First-principles data

Formula; Symmetry; Theory; Result
Cd2Si2AsP3; P-4; r2SCAN+rVV10; "unit cell volume 693.8 Å³; number of atoms in the cell 32"
ScIr2Ga; Fm-3m; mBEEF; "unit cell volume 235.9 Å³; number of formula units Z 4"
hexagonal lanthanum manganese silicide La2MnSi3; #191; PBE; "unit cell volume (12 atoms) 261.8 Å³; volume per atom 21.82 Å³"
rock-salt BrRb; -; PBE+D3; "unit cell volume 345.1 Å³; number of atoms in the cell 8"
orthorhombic As2Ga3Sb; #44; PBEsol; "unit cell volume (12 atoms) 294.3 Å³; volume per atom 24.53 Å³"
TiMnRhGe; F-43m; LAK; unit cell volume (16 atoms) 218.1 Å³
rhombohedral lithium strontium copper arsenide Li2SrCu2As2; #166; r²SCAN; "unit cell volume (hexagonal axes) 373.8 Å³; number of atoms in the cell 21; volume per atom 17.80 Å³"
tetragonal titanium nickel germanide TiNiGe; #129; MACE-MPA-0 (machine-learned potential); "unit cell volume 84.97 Å³; number of formula units Z 2"
rhombohedral Cu3S3SeV; #160; WC; "unit cell volume (hexagonal axes) 473.8 Å³; number of atoms in the cell 24"
tetragonal indium aluminum selenide InAlSe2; #122; r²SCAN; "unit cell volume 446.7 Å³; number of formula units Z 4"
tetragonal Ag2CdGeTe4; #121; PBEsol; unit cell volume (16 atoms) 499.6 Å³
triclinic SSe4TeW3; #1; PET-OMat-S+D3(BJ) (machine-learned potential); unit cell volume (9 atoms) 184.2 Å³
LaThN; P-3m1; r2SCAN+rVV10; "unit cell volume 146.4 Å³; number of formula units Z 2"
Li2SiO3; Cmc21; HSE06; "unit cell volume 235.4 Å³; number of atoms in the cell 24"
SnGe2Si2; Imm2; r²SCAN; unit cell volume (20 atoms) 477.0 Å³
LaMn6Sn4Ge2; P6/mmm; MACE-MPA-0 (machine-learned potential); unit cell volume (Z = 1) 228.5 Å³
trigonal MnOSZn; #156; PET-OMat-S (machine-learned potential); "unit cell volume 68.64 Å³; number of atoms in the cell 4; volume per atom 17.16 Å³"
TaMo; Cmmm; r²SCAN; "unit cell volume 66.99 Å³; number of atoms in the cell 4"
monoclinic lithium gold phosphide LiAuP2; #9; MACE-MPA-0 (machine-learned potential); unit cell volume (16 atoms) 291.5 Å³
orthorhombic cesium manganese iron telluride CsMnFeTe3; #20; r2SCAN+rVV10; unit cell volume (24 atoms) 818.9 Å³
SrCo2GeN; Cmcm; PET-OMat-S (machine-learned potential); unit cell volume (20 atoms) 293.3 Å³
rhombohedral Al4As2InN3; #160; HSE12; "unit cell volume (hexagonal axes, Z = 3) 470.6 Å³; volume per atom 15.69 Å³"
Ni5GaAs; P4/mmm; PBEsol; "unit cell volume 82.53 Å³; number of atoms in the cell 7; volume per atom 11.79 Å³"
orthorhombic AgAs2Cs2O7; #44; r²SCAN; "unit cell volume 619.9 Å³; number of atoms in the cell 24"
InGaMgSe4; R3m; PBEsol+D3; "unit cell volume (hexagonal axes) 529.4 Å³; number of formula units Z 3"
rock-salt NTi; -; optB86b-vdW; "unit cell volume 75.44 Å³; number of atoms in the cell 8"
hexagonal scandium iron phosphide ScFe6P4; #187; r²SCAN; "unit cell volume (11 atoms) 131.6 Å³; volume per atom 11.96 Å³"
hexagonal Ti-Zn compound Ti3Zn; #194; r²SCAN; unit cell volume (Z = 2) 128.9 Å³
tetragonal lanthanum gold antimonide LaAu2Sb2; #129; r2SCAN+rVV10; "unit cell volume (10 atoms) 250.7 Å³; volume per atom 25.07 Å³"
monoclinic Ir-Rh-Pt-Al compound IrRhPt4Al8; #10; HSE06; unit cell volume (14 atoms) 210.6 Å³
Ca2Bi2S7; Imma; r²SCAN; "unit cell volume 1111 Å³; number of formula units Z 4"
wurtzite CdSe; -; Stillinger-Weber (force field); "unit cell volume 110.7 Å³; number of atoms in the cell 4"